Calculated properties

We ran GGA-PBEsol on rock-salt CsH (Fm-3m) and found that its volume of the unit cell is 243.7 Å³ and its number of atoms in the cell is 8.
We ran r²SCAN on HfZrTi2Nb4Ge4 (Amm2, no. 38) and found that its volume of the unit cell is 425.3 Å³ and its number of formula units Z is 2.
We ran HISS on Fe2Co3Pt2 (C2/m) and found that its volume of the unit cell (14 atoms) is 194.6 Å³.
When Sr8MgAu2 (C2/m, no. 12) is calculated with r²SCAN, the volume of the unit cell is 909.3 Å³, the number of atoms in the cell is 22 and the volume per atom is 41.33 Å³.
We ran GGA-PBEsol on La4ZrSc3Bi2Sb2 (C2, no. 5) and found that its volume of the unit cell (Z = 2) is 675.6 Å³.
When TiAu2Zn (P4/mmm, no. 123) is calculated with r²SCAN, the volume of the unit cell is 66.76 Å³ and the number of formula units Z is 1.
We ran LC-ωPBE on LiTlGeF6 (P312, no. 149) and found that its volume of the unit cell is 144.8 Å³ and its number of formula units Z is 1.
We ran SCAN on In5GaNAs5 (Cm) and found that its volume of the unit cell is 595.1 Å³, its number of atoms in the cell is 24 and its volume per atom is 24.79 Å³.
When InAu2Sb (Pmmm, no. 47) is calculated with SevenNet-l3i5 (machine-learned potential), the volume of the unit cell (Z = 1) is 96.13 Å³ and the volume per atom is 24.03 Å³.
When BiSbCl2 (C2/m) is calculated with r2SCAN+rVV10, the volume of the unit cell is 975.0 Å³, the number of atoms in the cell is 32 and the volume per atom is 30.47 Å³.
We ran GGA-PBEsol on CsHBr2 (I4/mcm, no. 140) and found that its volume of the unit cell (16 atoms) is 536.4 Å³.
We ran GGA-PBEsol on RbCsAg3AuSb2 (Cm, no. 8) and found that its volume of the unit cell is 583.5 Å³, its number of atoms in the cell is 16 and its volume per atom is 36.47 Å³.